Computed values

Q: What does r²SCAN give for tetragonal Cu4LaSi3 (P4/mmm)?
A: The modulus of elasticity in shear is 59 GPa and the Young's modulus E is 152 GPa.

Task: estimate the r²SCAN result for orthorhombic IrHf3N (Cmcm).
Answer: modulus of elasticity in shear 99.1 GPa, Young's modulus E 255 GPa, lateral contraction ratio ν 0.29, calculated density 15.1 g/cc, modulus of hydrostatic compression 201 GPa and elastic anisotropy index Aᵁ 0.37

Task: estimate the r²SCAN result for monoclinic Na3SiO3(OH)·H2O (P21/c).
Answer: modulus of elasticity in shear 26.9 GPa, Young's modulus E 69.1 GPa, lateral contraction ratio ν 0.28, calculated density 2.40 g/cc, modulus of hydrostatic compression 51.9 GPa and elastic anisotropy index Aᵁ 0.40

Task: estimate the r²SCAN result for tetragonal CrAl6Ca4O16 (I-4).
Answer: modulus of elasticity in shear 32.6 GPa, Young's modulus E 86.0 GPa, lateral contraction ratio ν 0.32, calculated density 2.62 g/cc, modulus of hydrostatic compression 78.4 GPa and elastic anisotropy index Aᵁ 0.35

Task: estimate the GGA-PBEsol result for tetragonal TaHf4N4H (I4/m).
Answer: modulus of elasticity in shear 161 GPa and Young's modulus E 403 GPa

Q: What does r²SCAN give for cubic Pb3Yb (Pm-3m)?
A: The modulus of elasticity in shear is 19.8 GPa, the Young's modulus E is 52.1 GPa, the lateral contraction ratio ν is 0.32, the calculated density is 11.4 g/cc, the modulus of hydrostatic compression is 47.0 GPa and the elastic anisotropy index Aᵁ is 0.09.

Task: estimate the r2SCAN+rVV10 result for Ni2RhSe6 (C2/m).
Answer: modulus of elasticity in shear 30.0 GPa, Young's modulus E 77.6 GPa, lateral contraction ratio ν 0.29, calculated density 6.91 g/cc, modulus of hydrostatic compression 53.6 GPa and elastic anisotropy index Aᵁ 2.6

Task: estimate the r²SCAN result for tetragonal Al3Zn4CuLa2 (P-4m2).
Answer: modulus of elasticity in shear 43.9 GPa, Young's modulus E 111 GPa, lateral contraction ratio ν 0.26, calculated density 5.80 g/cc, modulus of hydrostatic compression 78.6 GPa and elastic anisotropy index Aᵁ 0.38

Task: estimate the r²SCAN result for cubic Mn4C (Pm-3m).
Answer: modulus of elasticity in shear 94 GPa and Young's modulus E 216 GPa

Q: What does r²SCAN give for monoclinic URbO3Cl (P21/m)?
A: The modulus of elasticity in shear is 15.9 GPa, the Young's modulus E is 39.8 GPa, the lateral contraction ratio ν is 0.25, the calculated density is 5.30 g/cc, the modulus of hydrostatic compression is 22.4 GPa and the elastic anisotropy index Aᵁ is 2.2.

Task: estimate the r²SCAN result for NdIrSi (P213).
Answer: modulus of elasticity in shear 20.1 GPa, Young's modulus E 57.3 GPa, lateral contraction ratio ν 0.43, calculated density 9.54 g/cc, modulus of hydrostatic compression 130 GPa and elastic anisotropy index Aᵁ 2.7

Q: What does r²SCAN give for trigonal AgAsSeO6 (P312)?
A: The modulus of elasticity in shear is 36.8 GPa, the Young's modulus E is 98.4 GPa, the lateral contraction ratio ν is 0.34, the calculated density is 5.50 g/cc, the modulus of hydrostatic compression is 79.6 GPa and the elastic anisotropy index Aᵁ is 5.3.